DFT results

half-Heusler BiNiSc in F-43m, #216 by DFT-PBEsol => Hill-averaged shear modulus GH 59.90 GPa, isotropic Young's modulus in the Voigt–Reuss–Hill (VRH) scheme 150.0 GPa, C11 188.2 GPa, C12 57.21 GPa, C44 56.42 GPa
Ruddlesden-Popper distrontium titanate in I4/mmm, #139, (001) slab, outermost layer O, subsurface Sr, from the bulk band edges by DFT-HSE06 => CBM depth below vacuum 1.21 eV
hexagonal In2SrN2 in P63/mmc, #194, mobile electrons by HSE06 + spin-orbit coupling => 600 K Seebeck coefficient when doped to 1e+18 carriers per cubic centimeter -333 μV/K, 600 K Seebeck coefficient when doped to 1e+19 carriers per cubic centimeter -153 μV/K, 600 K Seebeck coefficient when doped to 1e+20 carriers per cubic centimeter -43 μV/K
Cr23C6-type Al2Ni21B6 by DFT-r2SCAN => d ln M/d ln V 3.25, bulk modulus B 241 GPa
orthorhombic Nb2Hf3B6 in Cmmm, #65 by DFT-r2SCAN => bulk modulus B0 240 GPa
IrSi(010)/AlInP2(100) [zincblende (110)] Schottky contact by r²SCAN+rVV10 with HSE06 band edges (remark: this method failed a lab check: a barrier's change between two metals on one substrate) => electron injection barrier 1.15 eV, hole injection barrier 1.04 eV
TiN(100)/Ni3S2(10-11) by r²SCAN+rVV10 => separation work 1.27 J/m^2, smallest cross-interface atomic separation 1.88 Å, work function difference (TiN minus Ni3S2) -1.88 eV
orthorhombic C3H6MnN4O4 in Pca21, #29 by r²SCAN+rVV10 => average net Bader charge per Mn atom 1.59 e, average net Bader charge per C atom 0.93 e, average net Bader charge per O atom -1.29 e, average net Bader charge per N atom -0.48 e, average net Bader charge per H atom 0.45 e
rhombohedral Ga2Rh4CaSi in R-3m, #166 by DFT-r2SCAN => interband ε2 at 3 eV 13, interband ε2 at 5 eV 6.3
orthorhombic ZnMnCr2N in Amm2, #38 by DFT-r2SCAN => EFG Vzz (Cr) -5.46 ×10²¹ V/m², quadrupole asymmetry parameter for chromium 0.07, magnitude of CQ(Cr) 19.8 MHz, highest ν_NQR(Cr) 9.91 MHz, EFG Vzz (Mn) -6.76 ×10²¹ V/m², quadrupole asymmetry parameter for manganese 0.25
Re3Be on amorphous SiO2 by r²SCAN with HSE06 band edges (remark: a learned potential made the glass; doubtful) => hole injection barrier 5.09 eV
scheelite lutetium vanadate by DFT-r2SCAN => shear modulus μ 67 GPa, elastic modulus (E) 177 GPa
orthorhombic Ag2Pt2La3Ge4 in Immm, #71 by DFT-r2SCAN (remark: metallic, and in good metals electrons carry most of the heat) => B/G ratio 2.61, longitudinal sound velocity 4.04 km s⁻¹, transverse elastic wave velocity vt 2.03 km s⁻¹, mean sound speed 2.28 km s⁻¹, Debye temperature TD 242 K, κ_min 0.57 W/(m·K)
RbYMo2O8 in P-3m1 by DFT-r2SCAN => hull distance 28 meV/atom, cohesive energy (E_coh) 5.85 eV per atom, ρ 3.45 g cm⁻³
monoclinic GaCuSi2O6 in C2/c, #15 by the study of doping limits (r²SCAN, against HSE06's band edges) => Fermi-level limit for hole doping, measured upward from the top of the valence band 0.09 eV, n-type Fermi-level pinning position below the conduction band edge 2.70 eV
LaPdAuZn in R3m by MS2 => N(E) within ~0.2 eV of EF 0.513 states/eV per atom, average Fermi velocity 5.726 10⁵ m/s
orthorhombic Nb6WTa5 in Immm, #71 by SevenNet-l3i5 (machine-learned potential) => Hill-averaged shear modulus GH 14.22 GPa, isotropic Young's modulus in the Voigt–Reuss–Hill (VRH) scheme 41.65 GPa, VRH Poisson's ratio 0.464, longitudinal wave speed cL in a polycrystal 4.114 km s⁻¹, transverse wave speed cT in a polycrystalline solid 1.065 km s⁻¹, Debye temperature ΘD from the average sound velocity 137.7 K
trigonal PuSrRbBr6 in P-31c, #163 by r²SCAN+U => hull distance 19 meV/atom, ρ 3.95 g cm⁻³
orthorhombic CdCs2GeTe4 in Fddd, #70, (001) slab by r²SCAN+rVV10 => surface formation energy 0.18 J/m^2
moly disulfide, migration of the fluorine interstitial, bulk 2H, -1 charge state by RPA+ on r²SCAN's orbitals (remark: r2SCAN's barrier changed by -0.11 eV from the smaller supercell to the larger, so it may not be converged in the cell's size; this method missed its lab check) => barrier height for (0 0 1) in-plane migration 1.15 eV
orthorhombic Zn5Ti2Si in Pbam, #55, (100) slab, 5.5 Å film by DFT-PBEsol => N(E) within ~0.2 eV of EF 0.716 states/eV per atom
tetragonal SnTi5Sb2 in I4/mcm, #140, 121Sb Mössbauer resonance by DFT-r2SCAN => Sb isomer shift relative to InSb 2.28 mm/s, quadrupole coupling eQV_zz at the Sb site -6.23 mm/s, EFG Vzz (Sb) 14.2 ×10²¹ V/m², quadrupole asymmetry parameter for antimony 0.51
AgAu14Sn in P4/mmm by DFT-r2SCAN => average interband dielectric loss factor ε″ over the 800–2500 nm band 32
monoclinic In7Pd4Ca3 in C2/m, #12 by DFT-r2SCAN => product of resistivity and electron mean free path along the least favourable axis 28.3 ×10⁻¹⁶ Ω m²
rhombohedral ordered In0.4Ga0.6 in R-3m, #166 by DFT-r2SCAN => interband ε2 at 0.5 eV 250, interband ε2 at 0.75 eV 154, interband ε2 at 1 eV 108, interband ε2 at 1.25 eV 63, interband ε2 at 1.5 eV 38, interband ε2 at 2 eV 18
C6H10N2O4 in Ibam, at 3 GPa by rVV10 => frequency of the lowest Γ-point optical mode (negative values denote imaginary frequencies) 85.77 cm-1
tetragonal V2Sb in I4/mmm, #139 by RPA@r²SCAN => ΔHf -0.14 eV per atom
rhombohedral Sc8CAs3Se3 in R-3m, #166 by DFT-r2SCAN => Sc 3d orbital occupancy per atom 1.9, DOS-weighted average of E − EF over occupied Sc 3d states -2.81 eV, C 2p orbital occupancy per atom 3.5, DOS-weighted average of E − EF over occupied C 2p states -2.78 eV, As 4s orbital occupancy per atom 1.6, DOS-weighted average of E − EF over occupied As 4s states -11.48 eV
monoclinic ordered FeSe1.5S0.5 in Pm, #6 by DFT-r2SCAN (remark: signs depend on the cell's orientation) => linear electro-optic coefficient r11 0.88 pm/V, linear electro-optic coefficient r21 0.63 pm/V, linear electro-optic coefficient r31 0.49 pm/V, linear electro-optic coefficient r13 -0.44 pm/V, linear electro-optic coefficient r23 -0.43 pm/V, linear electro-optic coefficient r62 0.30 pm/V
monoclinic NpAc2Rb2S6 in C2/m, #12 by r²SCAN+rVV10 => net spin moment 0.27 μB/atom
tetragonal Fe2MgSiP in I4mm, #107 by SevenNet-l3i5 (machine-learned potential) => frequency of the lowest Γ-point optical mode (negative values denote imaginary frequencies) 155.9 cm-1
SrMg2MoN4 in Pmn21 by DFT-r2SCAN => constant-volume specific heat capacity at 298 K 0.514 J/g·K